Computed values

K2PtU3O12 (R-3m) by r²SCAN shifted to the HSE06 gap => refractive index n (λ → ∞) 2.07, ε_inf 4.29, index of refraction n for 589 nm light 2.16, Δn (long-wavelength limit) 0.092, birefringence value (Δn) at λ = 589 nm 0.105, Vd 15
CaGeCl4 (C2) by r²SCAN+rVV10 shifted to the HSE06 gap => refractive index n (λ → ∞) 1.90, ε_inf 3.61, index of refraction n for 589 nm light 1.95, Δn (long-wavelength limit) 0.091, birefringence value (Δn) at λ = 589 nm 0.103, Vd 24